monoclinic HgAuBi2As2 (mercury gold bismuth arsenide) (#6) by DFT-PBEsol => V/N 24 Å3/atom
monoclinic Sr2ZnTaO6 (strontium zinc tantalum oxide) (#14) by DFT-r2SCAN => V/N 13 Å3/atom
half-Heusler TiPtGe, biaxial ε∥ = -1.5%, (110) plane by optB86b-vdW => V/N 17 Å3/atom
tetragonal Fe2Rh4ZnAl intermetallic (#123) by DFT-r2SCAN => V/N 13 Å3/atom